Computed values

PdAuIn2 (P-3m1) by r²SCAN => spectral reflectance R(λ) at 450 nm 57 %, spectral reflectance R(λ) at 550 nm 67 %, spectral reflectance R(λ) at 633 nm 70 %, spectral reflectance R(λ) at 650 nm 71 %